Simulation summary

r²SCAN predicts that Mg5Pd2Zn in Pbam, No. 55 has an energy above the convex hull of 54 meV atom⁻¹, a cohesive energy of the solid of 2.67 eV atom⁻¹, an electronic density of states at the Fermi level N(E_F) of 0.30 per eV per atom, an unrenormalized Sommerfeld coefficient γ_0 of 5.68 mJ/(mol K²) and a D_calc of 4.79 g/cm3. r²SCAN gives Sc2RhIr in P4/mmm, No. 123 an energy above the convex hull of 7 meV atom⁻¹, a cohesive energy of the solid of 6.26 eV atom⁻¹, an electronic density of states at the Fermi level N(E_F) of 0.26 per eV per atom, an unrenormalized Sommerfeld coefficient γ_0 of 2.44 mJ/(mol K²), a D_calc of 9.66 g/cm3 and a SOC-corrected formation energy of -1.094 eV atom⁻¹. r²SCAN predicts that Hf4Zr5 in I4/mmm, No. 139 has an energy above the convex hull of 103 meV atom⁻¹, a cohesive energy of the solid of 5.91 eV atom⁻¹, an electronic density of states at the Fermi level N(E_F) of 1.37 per eV per atom, an unrenormalized Sommerfeld coefficient γ_0 of 28.98 mJ/(mol K²), a D_calc of 9.40 g/cm3 and a SOC-corrected formation energy of 0.073 eV atom⁻¹. r²SCAN predicts that Sc5IrPd4 in P4/mmm, No. 123 has an energy above the convex hull of 9 meV atom⁻¹, a cohesive energy of the solid of 5.32 eV atom⁻¹, an electronic density of states at the Fermi level N(E_F) of 0.56 per eV per atom, an unrenormalized Sommerfeld coefficient γ_0 of 13.2 mJ/(mol K²), a D_calc of 7.95 g/cm3 and a SOC-corrected formation energy of -0.946 eV atom⁻¹. r²SCAN predicts that Sc2GaB2 in Cmmm has an energy above the convex hull of 85 meV atom⁻¹, a cohesive energy of the solid of 5.39 eV atom⁻¹, an electronic density of states at the Fermi level N(E_F) of 0.28 per eV per atom, an unrenormalized Sommerfeld coefficient γ_0 of 3.30 mJ/(mol K²) and a D_calc of 4.53 g/cm3. r²SCAN gives Mg6In3Al in P-3m1 an energy above the convex hull of 94 meV atom⁻¹, a cohesive energy of the solid of 2.13 eV atom⁻¹, an electronic density of states at the Fermi level N(E_F) of 0.38 per eV per atom, an unrenormalized Sommerfeld coefficient γ_0 of 8.9 mJ/(mol K²) and a D_calc of 3.81 g/cm3. r²SCAN gives Ti2MnIr2AuGa2 in Pmm2, No. 25 an energy above the convex hull of 150 meV atom⁻¹, a cohesive energy of the solid of 5.08 eV atom⁻¹, an electronic density of states at the Fermi level N(E_F) of 0.24 per eV per atom, an unrenormalized Sommerfeld coefficient γ_0 of 4.48 mJ/(mol K²), a D_calc of 12.23 g/cm3 and a SOC-corrected formation energy of -0.586 eV atom⁻¹. r²SCAN gives TiCoIrPt in Pmmm, No. 47 an energy above the convex hull of 0.0 meV atom⁻¹, a cohesive energy of the solid of 6.25 eV atom⁻¹, an electronic density of states at the Fermi level N(E_F) of 0.40 per eV per atom, an unrenormalized Sommerfeld coefficient γ_0 of 3.80 mJ/(mol K²), a D_calc of 14.85 g/cm3 and a SOC-corrected formation energy of -0.695 eV atom⁻¹. r²SCAN predicts that Ba3AgZn2 in P4/mmm has an energy above the convex hull of 37 meV atom⁻¹, a cohesive energy of the solid of 2.17 eV atom⁻¹, an electronic density of states at the Fermi level N(E_F) of 1.02 per eV per atom, an unrenormalized Sommerfeld coefficient γ_0 of 14.40 mJ/(mol K²) and a D_calc of 5.29 g/cm3. r²SCAN gives Mg3Rh13 in Amm2, No. 38 an energy above the convex hull of 74 meV atom⁻¹, a cohesive energy of the solid of 4.88 eV atom⁻¹, an electronic density of states at the Fermi level N(E_F) of 1.10 per eV per atom, an unrenormalized Sommerfeld coefficient γ_0 of 41.4 mJ/(mol K²) and a D_calc of 10.33 g/cm3. r²SCAN gives NaCe4N5 in C2/m, No. 12 an energy above the convex hull of 0.0 meV atom⁻¹, a cohesive energy of the solid of 5.56 eV atom⁻¹, an electronic density of states at the Fermi level N(E_F) of 0.93 per eV per atom, an unrenormalized Sommerfeld coefficient γ_0 of 21.8 mJ/(mol K²) and a D_calc of 6.72 g/cm3. r²SCAN gives Ni3Pt5 in P4/mmm, No. 123 an energy above the convex hull of 1 meV atom⁻¹, a cohesive energy of the solid of 5.42 eV atom⁻¹, an electronic density of states at the Fermi level N(E_F) of 0.87 per eV per atom, an unrenormalized Sommerfeld coefficient γ_0 of 16.40 mJ/(mol K²), a D_calc of 17.47 g/cm3 and a SOC-corrected formation energy of -0.112 eV atom⁻¹.